{"formula": "Tb3CuSiSe7", "sg": "P63", "case": "Tb on Cu's site, in the growth that favours it most", "xc": "r2SCAN with HSE06 band edges", "remark": "further charges may be stable", "formation energy with the Fermi level at midgap [eV]": 2.04}
{"formula": "Li2PdO2", "sg": "Immm", "case": "point defect Zn_Li, in the growth that favours it most", "xc": "r2SCAN with HSE06 band edges", "remark": "further charges may be stable", "formation energy with the Fermi level at midgap [eV]": 1.35}
{"formula": "CsTbZnSe3", "sg": "Cmcm", "case": "point defect V_Zn, in the growth that favours it most", "xc": "r2SCAN+rVV10 with HSE06 band edges", "formation energy with the Fermi level at midgap [eV]": 0.11}
{"formula": "ferroelectric LiNbO3", "sg": "R3c", "case": "point defect Zr_Li, in the growth that favours it most", "xc": "r2SCAN with HSE06 band edges", "remark": "further charges may be stable", "formation energy with the Fermi level at midgap [eV]": -3.21}
{"formula": "SrCuAs", "sg": "P6_3/mmc", "case": "vanadium on the copper site, in the growth that favours it most", "xc": "r2SCAN with HSE06 band edges", "remark": "further charges may be stable", "formation energy with the Fermi level at midgap [eV]": 1.50}
{"formula": "AgHg2AlTe4", "sg": "I-42m", "case": "point defect Li_Hg, in the growth that favours it most", "xc": "r2SCAN+rVV10 with HSE06 band edges", "formation energy with the Fermi level at midgap [eV]": 0.21}
{"formula": "ScInTe3", "sg": "Cmc2_1", "case": "point defect In_i, in the growth that favours it most", "xc": "r2SCAN+rVV10 with HSE06 band edges", "remark": "further charges may be stable", "formation energy with the Fermi level at midgap [eV]": 1.33}
{"formula": "2H-MoSe2", "sg": "P63/mmc", "case": "Nb on Mo's site, in the growth that favours it most", "xc": "r2SCAN+rVV10 with HSE06 band edges", "formation energy with the Fermi level at midgap [eV]": -0.27}
{"formula": "HgCd2Se2S", "sg": "Cmc21", "case": "Li on Hg's site, in the growth that favours it most", "xc": "r2SCAN+rVV10 with HSE06 band edges", "formation energy with the Fermi level at midgap [eV]": 0.32}
{"formula": "wurtzite AlN", "sg": "P6_3mc", "case": "point defect Mo_i, in the growth that favours it most", "xc": "r2SCAN with HSE06 band edges", "remark": "further charges may be stable", "formation energy with the Fermi level at midgap [eV]": 9.18}
{"formula": "PbFCl-type NdSF", "case": "point defect H_i, in the growth that favours it most", "xc": "r2SCAN with HSE06 band edges", "formation energy with the Fermi level at midgap [eV]": 1.16}
{"formula": "Mg2TeS", "sg": "P3m1", "case": "point defect Te_i, in the growth that favours it most", "xc": "r2SCAN+rVV10 with HSE06 band edges", "formation energy with the Fermi level at midgap [eV]": 1.79}